HgCd3SeTe3 in P3m1 by DFT-r2SCAN -> unit cell volume 269.5 Å³, number of formula units Z 1
Ta2Mo3S5Se5 in Cm by r2SCAN+D3(BJ) -> cell volume (Z = 2) 590.7 Å³
GaSn in P-6m2 by DFT-r2SCAN -> unit cell volume (Z = 1) 46.33 Å³
ZnBiAsO5 in P-1 by DFT-HSE06 -> unit cell volume (16 atoms) 217.5 Å³
tetragonal BaO2 in I4/mmm by DFT-r2SCAN -> unit cell volume 99.66 Å³, number of atoms in the cell 6, volume per atom 16.61 Å³
Nb2MoO8 in Cm by DFT-r2SCAN -> unit cell volume 308.7 Å³, number of atoms in the cell 22, volume per atom 14.03 Å³
Ta3HfC4 in P4/mmm by DFT-r2SCAN -> cell volume 91.21 Å³, number of formula units Z 1, volume per atom 11.40 Å³
Mn4NCl5 in C222 by r2SCAN+U+rVV10 -> unit cell volume (Z = 2) 448.2 Å³, volume per atom 22.41 Å³
Ag2Sn3 in P-3m1 by rev-vdW-DF2 -> conventional cell volume (5 atoms) 130.1 Å³, volume per atom 26.02 Å³
SnSiO4 in Pnc2 by DFT-r2SCAN -> conventional cell volume (12 atoms) 117.6 Å³, volume per atom 9.802 Å³
Hg2ZnSe3 in Cm by DFT-HSE06 -> unit cell volume (12 atoms) 327.5 Å³
Ca2Ag3 in Immm by DFT-PBEsol -> unit cell volume 234.6 Å³, number of formula units Z 2, volume per atom 23.46 Å³
TiTa2AgZnSn2Ge in Cm by DFT-r2SCAN -> cell volume (Z = 20) 3062 Å³
SiSn in R-3m by r2SCAN+SOC -> conventional cell volume (hexagonal axes) 647.6 Å³, number of atoms in the cell 24, volume per atom 26.99 Å³
Ta4ZnC2P in P-6m2 by MS-B86bl -> cell volume V (8 atoms) 110.8 Å³
fluorite-type CuAl2 in Fm-3m by DFT-r2SCAN -> unit-cell volume 188.6 Å³, number of formula units Z 4
SrMoF6 in P312 by PBEsol+U -> unit cell volume (Z = 1) 135.4 Å³
In2GaAl2Sb5 in Cm by vdW-DF2 -> unit cell volume (20 atoms) 719.5 Å³
BiNiO(AsO4) in P-1 by r2SCAN+U -> volume of the conventional unit cell 209.1 Å³, number of formula units Z 2
RbScO2 in P63/mmc by DFT-HSE06 -> unit cell volume 116.9 Å³, number of formula units Z 2
Ba2ThZrO6 in Fm-3m by DFT-r2SCAN -> volume of the conventional unit cell (40 atoms) 674.4 Å³
rubidium tetrafluoroaluminate in P4/mbm by DFT-PBEsol -> conventional cell volume 165.1 Å³, number of atoms in the cell 12
Pt3P2 in R-3m by DFT-r2SCAN -> volume of the unit cell (hexagonal axes, 15 atoms) 262.3 Å³
Ni2Ta4S7O5 in Amm2 by HSE12 (remark: doubtful) -> volume of the conventional unit cell (Z = 2) 697.1 Å³